Computed values

At the r²SCAN level, Sn 3d in PbSnTe2 in P4/mmm, tetragonal (reference: white tin, in space group 141) shows a core-level shift excluding final-state screening of 0.63 eV.